When C₄Cu₄LuY₃ (I-42m, tetragonal) is calculated with r2SCAN+SOC, the cell volume (24 atoms) is 372.6 Å³.
When Ru3RhN (Pm-3m) is calculated with r²SCAN, the cell volume is 62.72 Å³, the number of atoms in the cell is 5 and the volume per atom is 12.54 Å³.
We ran r²SCAN on CuInS₄Sn thiospinel (Imma, orthorhombic) and found that its cell volume (28 atoms) is 582.4 Å³ and its volume per atom is 20.80 Å³.
We ran r²SCAN on Zr2RhZn (Fm-3m) and found that its cell volume is 289.8 Å³, its number of atoms in the cell is 16 and its volume per atom is 18.12 Å³.